monoclinic Fe<sub>2</sub>Mn [C2/m], under uniaxial strain of +3% in the [010] direction
functional: LDA
average DOS within approximately ±0.4 eV of the Fermi level: 1.166 states/eV per atom
largest on-site spin moment: 1.788 Bohr magnetons

MgCu3Ga2 [P63/mmc]
functional: r2SCAN
average DOS within approximately ±0.4 eV of the Fermi level: 0.274 states/eV per atom

Pb6S5 [C2/m]
functional: LDA
average DOS within approximately ±0.4 eV of the Fermi level: 0.208 states/eV per atom

cubic Sc<sub>2</sub>FePt [Fm-3m], neutral O interstitial (O<sub>i</sub>), 32 atoms per supercell
functional: r2SCAN
remark: doubtful: the cells may be in different spin or electronic states, so their differences needn't come from the stated change
average DOS within approximately ±0.4 eV of the Fermi level: 0.770 states/eV per atom
total spin moment per cell: 5.949 Bohr magnetons

trigonal hafnium digermanide [P3<sub>2</sub>12], Sc atom occupying a Hf lattice site (Sc<sub>Hf</sub>), 1 in every 9 substituted
functional: PBEsol
average DOS within approximately ±0.4 eV of the Fermi level: 0.402 states/eV per atom

tetragonal VCo<sub>8</sub> [I4/mmm], neutral H interstitial (H<sub>i</sub>), 27 atoms per supercell
functional: MS-B86bl
remark: doubtful
average DOS within approximately ±0.4 eV of the Fermi level: 0.706 states/eV per atom
spin polarization ratio near the Fermi energy: -52.89 %
total spin moment per cell: 33.87 Bohr magnetons
largest on-site spin moment: 1.656 Bohr magnetons

trigonal tantalum diboride [P-3m1], Ni atom occupying a Ta lattice site (Ni<sub>Ta</sub>), 1 in every 18 substituted
functional: r2SCAN
average DOS within approximately ±0.4 eV of the Fermi level: 0.261 states/eV per atom

Pb4SO7 [R3]
functional: BEEF-vdW
average DOS within approximately ±0.4 eV of the Fermi level: 0.485 states/eV per atom

TaW2SnS8 [Cm]
functional: r²SCAN+D3(BJ)
average DOS within approximately ±0.4 eV of the Fermi level: 0.261 states/eV per atom

triclinic Mn<sub>3</sub>Fe<sub>6</sub>Ni<sub>4</sub>Pd<sub>2</sub> [P-1], in the Mn<sub>3</sub>Fe<sub>6</sub>Co<sub>2</sub>Ni<sub>4</sub> lattice
functional: PBEsol
remark: doubtful
average DOS within approximately ±0.4 eV of the Fermi level: 1.299 states/eV per atom
spin polarization ratio near the Fermi energy: -13.20 %
largest on-site spin moment: 1.229 Bohr magnetons

orthorhombic Hf<sub>3</sub>TaC<sub>2</sub>N<sub>2</sub> [Cmmm]
functional: PBEsol
average DOS within approximately ±0.4 eV of the Fermi level: 0.277 states/eV per atom

tetragonal Ag<sub>12</sub>Ga<sub>3</sub>Sn [P4/mmm]
functional: r²SCAN+D3(BJ)
average DOS within approximately ±0.4 eV of the Fermi level: 0.295 states/eV per atom

monoclinic Ta<sub>10</sub>Nb<sub>2</sub>Ru<sub>3</sub> [Cm]
functional: HSE06
average DOS within approximately ±0.4 eV of the Fermi level: 0.511 states/eV per atom

SrGa2Po4 [I422]
functional: PBEsol
average DOS within approximately ±0.4 eV of the Fermi level: 0.101 states/eV per atom
highest Γ-point phonon frequency of the simulation cell: 195.3 1/cm

Co4GaSe8 [I-4m2], Te substituting for Se (4-fold site), 1 in 16
functional: r²SCAN+rVV10
average DOS within approximately ±0.4 eV of the Fermi level: 0.472 states/eV per atom

monoclinic Ag<sub>2</sub>Zn<sub>3</sub>Al<sub>2</sub> [C2/m], neutral B interstitial (B<sub>i</sub>), 28 atoms per supercell
functional: r²SCAN+D4+SOC
average DOS within approximately ±0.4 eV of the Fermi level: 0.296 states/eV per atom

Pt7Cu [Fm-3m]
functional: PBEsol+SOC
average DOS within approximately ±0.4 eV of the Fermi level: 1.106 states/eV per atom

orthorhombic Cr<sub>3</sub>Pt<sub>13</sub> [Amm2]
functional: HSE06
remark: not the ground state
average DOS within approximately ±0.4 eV of the Fermi level: 0.646 states/eV per atom
spin polarization ratio near the Fermi energy: 30.16 %
largest on-site spin moment: 3.352 Bohr magnetons

monoclinic ScAu<sub>6</sub>Zn [C2/m], ordered, space group C2/m
functional: r2SCAN
average DOS within approximately ±0.4 eV of the Fermi level: 0.433 states/eV per atom

tetragonal Co<sub>4</sub>Pt<sub>5</sub> [I4/mmm], Fe atom occupying a Pt lattice site (Fe<sub>Pt</sub>) (next to 8 Co and 4 Pt), 1 in every 15 substituted
functional: PBEsol
average DOS within approximately ±0.4 eV of the Fermi level: 1.088 states/eV per atom
spin polarization ratio near the Fermi energy: -42.50 %
total spin moment per cell: 30.51 Bohr magnetons
largest on-site spin moment: 2.966 Bohr magnetons

rhombohedral Sc<sub>2</sub>IrPt<sub>3</sub> [R-3m]
functional: PBEsol
average DOS within approximately ±0.4 eV of the Fermi level: 0.884 states/eV per atom
isotropic shear modulus μ (Hill approximation): 91.34 GPa
isotropic Young's modulus in the Voigt–Reuss–Hill (VRH) scheme: 239.3 GPa
C11: 347.4 GPa
C12: 153.6 GPa
C13: 131.3 GPa

cubic In<sub>3</sub>S<sub>4</sub> [Fd-3m], +2% (001) biaxial strain, out-of-plane dimension fixed
functional: r2SCAN
average DOS within approximately ±0.4 eV of the Fermi level: 0.339 states/eV per atom
mean in-plane stress (negative in compression): 2.367 GPa

orthorhombic ordered Sn<sub>0.1</sub>Ge<sub>0.9</sub> [Imm2], neutral O interstitial (O<sub>i</sub>), 30 atoms per supercell
functional: PBEsol
remark: doubtful: it relaxed to a cell whose proportions differ from the given one's by over 8%
average DOS within approximately ±0.4 eV of the Fermi level: 0.044 states/eV per atom

Mn2Ga2AlIn [Pmm2], Pmm2 order with 0% unlike pairs
functional: r2SCAN
average DOS within approximately ±0.4 eV of the Fermi level: 0.477 states/eV per atom
spin polarization ratio near the Fermi energy: -21.98 %
largest on-site spin moment: 2.709 Bohr magnetons